Formula  Space group  Theory  Remark  Result
IrGeAs  Pmn2_1  DFT (r2SCAN)  -  volume of the unit cell (6 atoms) 102.4 Å³
KV3Si6O17  Cm  r2SCAN+U+rVV10  -  volume of the unit cell (108 atoms) 1402 Å³
BaPbTi2O6  Imm2  revPBE  -  volume of the unit cell (20 atoms) 273.8 Å³; volume per atom 13.69 Å³
CaSnP2O8  C2/m  hybrid DFT (HSE06)  -  volume of the unit cell (24 atoms) 307.1 Å³
YCo4Ga  Cmmm  revTPSS  -  volume of the unit cell (12 atoms) 166.9 Å³; volume per atom 13.91 Å³
RbLa2PaO6  P-3m1  DFT (r2SCAN)  -  volume of the unit cell 165.8 Å³; number of atoms in the cell 10; volume per atom 16.58 Å³
Mg3SSe2  P-3m1  DFT (PBEsol)  -  volume of the unit cell (Z = 1) 115.4 Å³
LiMnPt2Sn2  P-4m2  r2SCAN+rVV10  -  volume of the unit cell (Z = 1) 117.3 Å³
Ge2H6Zn  P21/c  HSE06+D3  -  volume of the unit cell (18 atoms) 256.8 Å³; volume per atom 14.27 Å³
Nd4Ga2O9  P21/c  hybrid DFT (HSE06)  -  volume of the unit cell (Z = 4) 934.2 Å³; volume per atom 15.57 Å³
SrTiO3 (strontium titanate)  P4mm  DFT (PBEsol)  -  volume of the unit cell 59.08 Å³; number of formula units Z 1
ordered Al0.5Ga0.5N  P4/mmm  DFT (PBE)  -  volume of the unit cell (4 atoms) 36.63 Å³
Y2InSc3O6  C2/m  MACE-MPA-0 (machine-learned potential)  -  volume of the unit cell 406.2 Å³; number of formula units Z 2; volume per atom 16.92 Å³
SrMgAl3  I-4m2  DFT (PBEsol)  -  volume of the unit cell 230.6 Å³; number of atoms in the cell 10
W2MoPt  P4/mmm  DFT (LDA)  -  volume of the unit cell 60.11 Å³; number of formula units Z 1
GaAlPBi  P3m1  vdW-DF3-opt2  -  volume of the unit cell (4 atoms) 103.5 Å³; volume per atom 25.87 Å³
CsLi2Sb  Fm-3m  DFT (PBEsol)  -  volume of the unit cell 438.2 Å³; number of atoms in the cell 16
Ca8Pt7TiF48  R-3  r2SCAN0  -  volume of the unit cell (hexagonal axes) 2870 Å³; number of atoms in the cell 192; volume per atom 14.95 Å³
Sc3ZnIn2  P4/mmm  DFT (PBEsol)  -  volume of the unit cell 122.2 Å³; number of atoms in the cell 6
ordered HfS1.2Se0.8  P3m1  PBE+D3(BJ)  -  volume of the unit cell (15 atoms) 339.0 Å³
K2ThCu2S4  C2/m  r2SCAN+D3(BJ)  -  volume of the unit cell (Z = 2) 406.0 Å³
Hf2ZrSe6  C2/m  PBE+D3(BJ)  -  volume of the unit cell 437.7 Å³; number of atoms in the cell 18
LuAl3(BO3)4  R32  DFT (r2SCAN)  -  volume of the unit cell (hexagonal axes) 534.0 Å³; number of formula units Z 3; volume per atom 8.900 Å³
MnVO3  Cc  r2SCAN+U  -  volume of the unit cell (Z = 4) 207.2 Å³
Co3Se4 (tricobalt tetraselenide)  C2/m  MACE-MPA-0 (machine-learned potential)  -  volume of the unit cell 229.1 Å³; number of formula units Z 2; volume per atom 16.37 Å³
LaGe (lanthanum monogermanide)  P2_1/m  hybrid DFT (HSE06)  -  volume of the unit cell (Z = 2) 107.6 Å³; volume per atom 26.91 Å³
TiFeIrZn  F-43m  r2SCAN+rVV10  doubtful  volume of the unit cell 217.2 Å³; number of atoms in the cell 16
AuLi3  Fm-3m  PET-OMAD-S (machine-learned potential)  -  volume of the unit cell (16 atoms) 239.9 Å³
CsY2CuTeSe3  Cmcm  r2SCAN+rVV10  -  volume of the unit cell 906.2 Å³; number of formula units Z 4; volume per atom 28.32 Å³
RhAu3Sn4  P2/m  r2SCAN+rVV10  -  volume of the unit cell 171.0 Å³; number of atoms in the cell 8; volume per atom 21.37 Å³
PtAg  P-6m2  DFT (PBEsol)  -  volume of the unit cell 31.30 Å³; number of formula units Z 1
VNbO5  Pm  DFT (PBEsol)  -  volume of the unit cell (Z = 1) 85.90 Å³; volume per atom 12.27 Å³